Calculated properties

According to r2SCAN with HSE06 band edges, a Sb_Sn center in Cu2CdSnSe2S2 in #5 has a transition level ε(+/0) measured from the VBM of 0.64 eV and a transition level ε(+/0) measured down from the CBM of 0.22 eV.